First-principles data

Within LDA (VWN), CoIr$_{7}$ [#225] is found to have a magnetization M of 0.00 μB/atom.
cobalt orthoborate [#18] was studied in r2SCAN+U, where its principal EFG component V$_{zz}$ at the B site equals 2.87 ×10²¹ V/m², its η of the EFG at B equals 0.03, its magnitude of e²qQ/h at the B site equals 2.82 MHz and its highest nuclear quadrupole resonance frequency of boron equals 1.41 MHz.
BaAgF5 [C2/c] was studied in DFT-r2SCAN, where its electron effective mass equals 7.50 m_e.
Within r2SCAN+rVV10 shifted to the HSE06 gap, Nb$_{3}$SI$_{6}$Br [#156] is found to have a long-wavelength refractive index of 2.93, an ion-clamped dielectric constant of 8.57, a refractive index at a wavelength of 589 nm of 2.85, a double refraction at long wavelengths of 0.374, an optical birefringence at 589 nm of 0.741 and a photon energy at which the direct absorption coefficient reaches 1 μm⁻¹ of 1.32 eV.
GaAg$_{3}$Ba [#107] was studied in DFT-r2SCAN, where its crystallographic density D$_{x}$ equals 7.310 g/cm³, its mean nearest-neighbour distance equals 2.794 angstrom, its unit-cell edge length a equals 4.894 angstrom, its unit cell dimension c equals 10.07 angstrom and its ⟨d⟩ from the Ba site to its 18 NNs equals 3.620 angstrom.
Within r2SCAN+U+rVV10, VTl$_{2}$Cl$_{6}$ [#139] is found to have a convex hull distance ΔE$_{hull}$ of 0.0 meV per atom and a crystallographic density D$_{x}$ of 4.97 g/cm³.
PbCaSeO$_{6}$ [#149] was studied in DFT (LDA), where its atomic volume equals 12.7 Å³ per atom.
The (010) surface of Ba2Ta2O7 [Cmcm] was studied in band alignment in G0W0 (on r2SCAN's bands), where its ionisation energy of the most stable surface (G₀W₀) equals 8.49 eV and its G0W0 electron affinity of the most stable surface equals 3.56 eV.
Within r2SCAN with HSE06 band edges, N on O's site in HfV2O7 [Pa-3] (site 4b at 0.5 0.5 0.5, in the growth that favours it most) is found to have a formation energy with the Fermi level at midgap of 3.69 eV.
Within PBEsol+DMFT, ReWNb$_{2}$S$_{8}$ [#25] is found to have a largest paramagnetic-state d-shell local moment at long times of 0.197 μB, a largest equal-time local magnetic moment of any d shell of 1.690 μB and a mass enhancement m*/m of 1.102.
Within DFT-r2SCAN, InNi$_{2}$La [#51] is found to have an elastic tensor component C$_{44}$ of 34.0 GPa, an elastic tensor component C$_{55}$ of 5.6 GPa and an elastic tensor component C$_{66}$ of 66.9 GPa.
Within r2SCAN with hybrid band edges, a Hf$_{0.9}$Ga$_{0.1}$O$_{1.42}$N$_{0.35}$/4H-SiC gate stack (remark: a learned potential made the glass; this method failed a lab check: barrier for electrons) is found to have an electron tunneling barrier of 0.54 eV.